First-principles data

With HSE06, we obtain for the (10-10) rhombohedral intermetallic Mg2Ga surface (space group R32, No. 155) (4.6 Å thick film) (remark: doubtful: it includes the strain energy of another functional's geometry) a surface formation energy of 0.74 J m-2.